Computed values

Calculations on tetragonal RhCuH2 (space group #123) with r2SCAN yield a unit cell volume (4 atoms) of 30.28 Å³.

Calculations on tetragonal BaCu2BP (space group #107) with vdW-DF yield a cell volume V (Z = 2) of 188.4 Å³ and a volume per atom of 18.84 Å³.